orthorhombic Ag2 O3 Si1 (No. 19) / r2SCAN / vibrational Helmholtz free energy at 50 K 67 meV per atom / vibrational Helmholtz free energy at 100 K 64 meV per atom / vibrational Helmholtz free energy at 200 K 49 meV per atom / vibrational Helmholtz free energy at 298 K 27 meV per atom / vibrational Helmholtz free energy at 600 K -78 meV per atom / vibrational Helmholtz free energy at 1000 K -271 meV per atom
YSc5Ni4 (P4/mmm) / r2SCAN / yttrium electric field gradient (Vzz) -10.8 ×10²¹ V/m² / asymmetry parameter η of the Y EFG tensor 0.00
SrCu4Sn2 (I4/mcm) / r2SCAN+SOC (remark: The undoped crystal's own electrons and holes change the coefficient by 10 μV/K or more up to 10²¹ per cm³ at 300 K, up to 10²¹ at 600 K and up to 10²¹ at 900 K, and the second set's often at heavier doping and lower temperature too. Those values, of which some even have their sign reversed, hang on the overlap, and on giving electrons and holes the same relaxation time. r2SCAN can close a real gap) / undoped electrical conductivity over relaxation time along the a axis at 300 K 430 ×10¹⁸ per Ω m s / undoped electrical conductivity over relaxation time along the a axis at 600 K 420 ×10¹⁸ per Ω m s / undoped electrical conductivity over relaxation time along the a axis at 900 K 410 ×10¹⁸ per Ω m s / undoped electrical conductivity over relaxation time along the c axis at 300 K 470 ×10¹⁸ per Ω m s / undoped electrical conductivity over relaxation time along the c axis at 600 K 470 ×10¹⁸ per Ω m s / undoped electrical conductivity over relaxation time along the c axis at 900 K 470 ×10¹⁸ per Ω m s
triclinic C7H6BFO3 (No. 2) / r2SCAN+rVV10 / computed smallest valence-to-conduction band separation at the same k-point 3.07 eV
monoclinic Ag1 Br1 I2 Rb4 (No. 10) / r2SCAN+rVV10 / convex hull distance ΔE_hull 83 meV per atom / atomisation energy per atom 2.63 eV atom⁻¹ / D_calc 3.57 g cm⁻³ / E_form (SOC) -1.260 eV atom⁻¹
HfAuSn (F-43m) / PBEsol / computed band-gap energy 0.00 eV
scheelite-type RbReO4, holes / r2SCAN+SOC (remark: The holes are so heavy that they may hop rather than move in bands, which the calculation assumes) / 900 K Seebeck coefficient when doped to 1e+18 carriers per cubic centimeter 909 μV/K / 900 K Seebeck coefficient when doped to 1e+19 carriers per cubic centimeter 710 μV/K / 900 K Seebeck coefficient when doped to 1e+20 carriers per cubic centimeter 512 μV/K / 900 K Seebeck coefficient when doped to 1e+21 carriers per cubic centimeter 313 μV/K
trigonal Al1 Ba2 Cu2 F11 (No. 145) / HSE06 / computed band-gap energy 5.19 eV
CsClO3 (R3m) / r2SCAN / convex hull distance ΔE_hull 90 meV per atom / atomisation energy per atom 2.93 eV atom⁻¹ / D_calc 3.66 g cm⁻³; vs experimental value: density 3.57 g/cm³ (hexagonal, 298 K)
monoclinic C6H5Cl2NaO4S (No. 14), H-site vacancy (VH), Wyckoff position 4e at (0.26, 0.67, 0.75), chemical potentials fixed by the host's decomposition products / r2SCAN+rVV10 with HSE06 band edges / midgap formation energy 2.14 eV
CsTlHg2Sb2 (P-3m1) / LDA (remark: doubtful: it includes the strain energy of another functional's geometry) / ΔHf -0.19 eV atom⁻¹
KAgRhF6 (P312) / r2SCAN / magnetization M 0.11 μB/atom
B2 HoRh(110) grown on hcp Tl(10-11) / r2SCAN+rVV10 / work of separation 1.79 J/m² / minimum interfacial distance 2.71 Å / ΔΦ (HoRh relative to Tl) 0.170 eV
triclinic C18H24CuN6O10 (No. 2) / r2SCAN+rVV10 / volume 8.5 A^3/atom
orthorhombic Al2 Ga1 Rh1 (No. 63) / r2SCAN / rhodium electric field gradient (Vzz) 3.37 ×10²¹ V/m² / asymmetry parameter η of the Rh EFG tensor 0.97 / gallium electric field gradient (Vzz) -9.87 ×10²¹ V/m² / asymmetry parameter η of the Ga EFG tensor 0.27 / Ga quadrupolar coupling constant CQ (absolute value) 40.8 MHz / highest nuclear quadrupole resonance frequency of gallium 20.7 MHz
rhombohedral ordered Cd0.6Zn0.4S0.8Se0.2 (No. 160), -1.5% strain applied along the [11-20] axis / Stillinger-Weber (force field) / softest optical mode frequency at q = 0 (negative if unstable) 47.05 cm^-1
hexagonal BaTiO3 (P63/mmc) / r2SCAN / convex hull distance ΔE_hull 8 meV per atom / atomisation energy per atom 6.45 eV atom⁻¹ / D_calc 5.86 g cm⁻³; vs experimental value: density 5.806 g/cm³ (hexagonal)
orthorhombic Ba1 Pb6 Rh3 (No. 63) / r2SCAN / 5p orbital population per Ba atom (occupied states) 5.9 / barycentre of the filled part of the Ba 5p band referenced to the Fermi energy -14.40 eV / 4d orbital population per Rh atom (occupied states) 8.5 / barycentre of the filled part of the Rh 4d band referenced to the Fermi energy -2.36 eV / 6s orbital population per Pb atom (occupied states) 1.6 / barycentre of the filled part of the Pb 6s band referenced to the Fermi energy -8.76 eV
tetragonal Be3 P2 (No. 137) / r2SCAN / convex hull distance ΔE_hull 0.0 meV per atom / atomisation energy per atom 3.96 eV atom⁻¹ / D_calc 2.24 g cm⁻³; vs experimental value: Be3 P2 (α, Ia-3): density 2.25 g/cm³
YLu3Zr2P6 (Amm2), -1.5% biaxial strain in the (010) plane / r2SCAN / volume 19.7 A^3/atom
rhombohedral ordered Zr0.75Ti0.25N (No. 166) / r2SCAN / one-dimensional r.m.s. amplitude of vibration of zirconium atoms at 298 K 0.054 Å / one-dimensional r.m.s. amplitude of vibration of titanium atoms at 298 K 0.067 Å / one-dimensional r.m.s. amplitude of vibration of nitrogen atoms at 298 K 0.061 Å
Cd5(PO4)3Cl (P63/m) / r2SCAN+SOC / magnitude of the valence-band spin splitting 0.00 meV / VB spin-splitting coefficient α 0.00 eV Å / magnitude of the conduction-band spin splitting 0.00 meV / linear spin-splitting coefficient of the conduction band 0.00 eV Å
tetragonal Ag1 F1 Sr1 Te1 (No. 129) / HSE06 / computed smallest valence-to-conduction band separation at the same k-point 2.22 eV / computed band gap including spin-orbit coupling 1.98 eV / computed smallest direct gap including spin–orbit coupling (SOC) 1.98 eV
orthorhombic Mg1 O6 Ta2 (No. 60), Mg-site Al (AlMg) / r2SCAN with HSE06 band edges (remark: further charges may be stable) / emission bandwidth at 300 K for hole capture by a center of charge 0 0.70 eV
cubic Cd1 Er2 S4 (No. 227), using the r²SCAN-relaxed structure / HISS (remark: 4f levels left out) / computed band-gap energy 2.60 eV; vs experimental value: optical gap 1.8 eV (spinel, approximate, optical absorption)
Fe6ZnGe (P-6m2) / r2SCAN+SOC / magnetocrystalline anisotropy constant -0.68 MJ/m³ / magnetic anisotropy energy (MAE) -0.069 meV per magnetic atom / spin magnetization 1.82 T
tetragonal Al6 Sc1 Y1 (No. 123), spin-orbit: if heavy / phonons alone in r2SCAN, at 300 K / phonon-limited electrical resistivity at 300 K 7.73 μΩ·cm / electron mean free path λ at 300 K (r2SCAN, with any SOC correction) 19.2 nm
K2TiSi6O15 (P21) / r2SCAN / mean Bader atomic volume of potassium 20.8 Å^3 / mean Bader atomic volume of titanium 6.8 Å^3 / mean Bader atomic volume of silicon 2.8 Å^3 / mean Bader atomic volume of oxygen 17.2 Å^3
A15 Ta3Au (No. 223), ε_biax = +1% in the (001) plane / r2SCAN / softest optical mode frequency at q = 0 (negative if unstable) 71.44 cm^-1
monoclinic Bi1 La1 O2 S1 (No. 11) / r2SCAN / m*_DOS (electrons) 3.3 m0 / conduction-band effective DOS at 300 K 1.5e+20 cm⁻³ / spacing of the two lowest CBs 0.24 eV / mh 1.2 m0 / density-of-states mass md* for holes 2.3 m0 / effective DOS Nv (T = 300 K) 8.6e+19 cm⁻³
zircon-type YAsO4, T = 600 K / r2SCAN / intragrain lattice thermal conductivity along a for a grain size of 100 nm 4.2 W/mK / intragranular κ_lat along the b axis (grain size 100 nm) 4.2 W/mK / intragranular κ_lat along the c axis (grain size 100 nm) 6.8 W/mK
Pbam Ru5Si3(010) on I4/mmm Sr2TiO4(001) / r2SCAN+rVV10 / minimum interfacial distance 1.71 Å / interface dipole 3.07 eV